At the r²SCAN level, intermetallic Pd2CuZn3Al3 in P-62m, no. 189 shows a palladium 4d occupation number per atom of 9.4, a DOS-weighted average of E − EF over occupied Pd 4d states of -3.95 eV, a copper 3d occupation number per atom of 9.8, a DOS-weighted average of E − EF over occupied Cu 3d states of -3.62 eV, a zinc 3d occupation number per atom of 10 and a DOS-weighted average of E − EF over occupied Zn 3d states of -7.79 eV.